Computed values

When the (001) surface of ScMn2Al5 [I4/mmm] is calculated with DFT-r2SCAN, the ΔE_Cl* (r2SCAN) is -1.985 eV.